Computed values

RhLaC₂ in P4₁, no. 76 by DFT (PBE) -> magnetic moment 0.0 μB per atom
Ti₂BiNaO₆ in R3̄, no. 148 by r2SCAN meta-GGA -> magnetic moment 0.0 μB per atom
Rb₂GeO₃ in P1̄, no. 2 by r2SCAN+U -> magnetic moment 0.0 μB per atom
GaScSr₂O₅ in Ima2, no. 46 by r2SCAN meta-GGA -> magnetic moment 0.0 μB per atom
RuZrN in P4/nmm, no. 129 by r2SCAN meta-GGA -> magnetic moment 0.2 μB per atom
MgNiO2 in P4/mmm by DFT (PBE) -> magnetic moment 0.0 μB per atom
ordered YHg₀.₅Zn₁.₅ in P6/mmm, no. 191 by r2SCAN+rVV10 -> magnetic moment 0.0 μB per atom
LiNaO in P6₃/mmc, no. 194 by vdW-DF3-opt2 -> magnetic moment 0.0 μB per atom
Tc₄YCa in F4̄3m, no. 216 by DFT (PBE) -> magnetic moment 0.0 μB per atom
LiTi2O4 in Imm2 by DFT (PBEsol) -> magnetic moment 0.0 μB per atom
Sn3Sb5 in R-3m by r2SCAN meta-GGA -> magnetic moment 0.0 μB per atom
Ta₂NaKO₅F₂ in Ima2, no. 46 by r2SCAN meta-GGA -> magnetic moment 0.0 μB per atom